compound & space group & theory & result \\
\hline
Cs3BaZrSbTe3 & P21/c & DFT (r2SCAN) & conventional cell volume (36 atoms) 1824 Å³ \\
PdSn3Bi3 & I4mm & DFT (PBEsol) & unit cell volume 361.9 Å³; number of formula units Z 2 \\
Ba2NbSnO6 & Fm-3m & DFT (r2SCAN) & volume of the unit cell (40 atoms) 597.1 Å³ \\
CaHfO3 & P63/mmc & SevenNet-0 (machine-learned potential) & volume of the unit cell 431.2 Å³; number of atoms in the cell 30; volume per atom 14.37 Å³ \\
NaHg2TiF6 & C2 & r²SCAN+U & unit-cell volume 357.6 Å³; number of formula units Z 2 \\
CsNb3Bi2Sb3 & P63/mmc & r²SCAN+rVV10 & conventional cell volume (18 atoms) 539.1 Å³ \\
CoAl2 & I4/mmm & DFT (PBEsol) & cell volume (6 atoms) 75.14 Å³ \\
MnRu2Se5 & P21 & r²SCAN+rVV10 & cell volume 1529 Å³; number of atoms in the cell 80 \\